Crystal	Space group	Functional	Result
monoclinic yttrium niobium nitride (YNb3N6)	C2	DFT-r2SCAN	volume of the unit cell (20 atoms) 279.6 Å³
cubic SiCl4	I-43m	PET-OMat-S+D3(BJ) (machine-learned potential)	unit cell volume 335.0 Å³; number of formula units Z 2; volume per atom 33.50 Å³
rhombohedral ordered Sc0.6Ga0.4N	R-3m	MACE-MPA-0 (machine-learned potential)	volume of the unit cell (hexagonal axes) 322.7 Å³; number of atoms in the cell 30; volume per atom 10.76 Å³
triclinic C13H11ClF2N2O3	P-1	r2SCAN+rVV10	unit cell volume (64 atoms) 632.3 Å³